Computed values

- MnFe3Ga2 (C2/c): r2SCAN volume of the unit cell 602.9 Å³, number of formula units Z 8
- monoclinic HfPbTl2Te4 (C2/c): r2SCAN+rVV10 unit-cell volume (Z = 4) 1063 Å³